Calculated properties

We ran HSE06 hybrid DFT on Ag2HgSnSeS3 (Cm) and found that its calculated least direct gap is 0.83 eV, its calculated band gap with spin-orbit coupling is 0.82 eV, its density is 5.73 g/cm³ and its energy above competing phases is 6 meV/atom. We ran PBEsol+DMFT on the cobalt copper selenide Co4CuSe8 (#216) and found that its calculated band gap is 0.00 eV. We ran RPA@r²SCAN on the copper nickel oxide CuNiO2 (#98) and found that its energy of formation is -0.82 eV/atom. When Ag2 Ge1 Hg1 S2 Te2 (#5) is calculated with r²SCAN+rVV10 shifted to the HSE06 gap, the refractive index at long wavelengths is 3.11, the electronic permittivity is 9.68, the refractive index at 589 nm is 3.38, the birefringence at long wavelengths is 0.157, the birefringence at 589 nm is 0.461 and the onset of direct absorption at 1 per μm is 0.89 eV. We ran r2SCAN meta-GGA on AgCuGeF6 (P-31c) and found that its reflectance (450 nm) is 5 %, its reflectance (550 nm) is 5 %, its reflectance (633 nm) is 5 % and its reflectance (650 nm) is 5 %. We ran HSE06 hybrid DFT on In5Ga2AlAs8 (I-4m2) and found that its energy of formation is -0.39 eV/atom. When the tantalum nickel silicide TaNi2Si3 (#115) is calculated with HSE06 hybrid DFT, the lowest optical phonon at the zone centre (negative if imaginary) is 130.1 cm⁻¹. When the iron sulfide Fe2S3 (#148) is calculated with DFT (PBEsol), the net moment is 0.35 μB/atom. We ran r2SCAN meta-GGA on the lithium bismuth plutonium selenide Li3Bi2PuSe6 (#12) and found that its mean Bader basin volume (Li) is 4.2 Å³, its mean Bader basin volume (Bi) is 23.1 Å³, its mean Bader basin volume (Pu) is 21.6 Å³ and its mean Bader basin volume (Se) is 35.5 Å³. We ran HSE06 hybrid DFT on C2 Fe1 Li2 O6 (#14) and found that its sizes of the largest moments within atomic spheres (Fe) is 3.45 μB. When ordered Hg0.5Cd0.5Te (#8) is calculated with r²SCAN+SOC (remark: The undoped crystal's own electrons and holes change the coefficient by 10 μV/K or more up to 10¹⁸ per cm³ at 300 K, up to 10¹⁹ at 600 K and up to 10¹⁹ at 900 K, and the second set's often at heavier doping and lower temperature too. Those values, of which some even have their sign reversed, hang on the gap, and on giving electrons and holes the same relaxation time. r2SCAN usually makes a gap too narrow. HSE06 gives these bands a gap of 0.46 eV), the undoped Seebeck coefficient (third, 300 K) is -144 μV/K, the undoped Seebeck coefficient (third, 600 K) is -97 μV/K and the undoped Seebeck coefficient (third, 900 K) is -80 μV/K. When intermetallic Sr2PdIn8 (#123) is calculated with r2SCAN meta-GGA, the electrons per atom (filled shells, Pd 4d) is 9.3, the band centre from the Fermi level (filled shells, Pd 4d) is -3.47 eV, the electrons per atom (filled shells, In 5s) is 1.3, the band centre from the Fermi level (filled shells, In 5s) is -5.18 eV, the electrons per atom (filled shells, In 5p) is 2.0 and the band centre from the Fermi level (filled shells, In 5p) is -2.65 eV. We ran SCAN+rVV10 on the yttrium tin selenide Y2SnSe (#166) (remark: doubtful: it includes the strain energy of another functional's geometry) and found that its energy of formation is -1.47 eV/atom. When the titanium niobium indium carbide Ti4Nb2In2C (#139) is calculated with r2SCAN meta-GGA, the permittivity at 633 nm (ε1) is 3.1 and the permittivity at 633 nm (ε2) is 22. We ran r2SCAN meta-GGA on intermetallic Sc2MgPd5 (#55) and found that its quadrupole coupling size (Mg) is 3.96 MHz and its highest NQR line (Mg) is 1.18 MHz. We ran r2SCAN meta-GGA on the scandium manganese zinc carbide Sc2MnZnC (#123) (remark: With all its spins parallel, the crystal lies 288 meV per spin above this order in r2SCAN, which is far more than in the model. So its spins don't follow the model, and none of these values can be relied on) and found that its Neel temperature is 984 K, its mean field temperature is 1390 K, its Curie Weiss temperature is 439 K and its magnon bandwidth is 397 meV.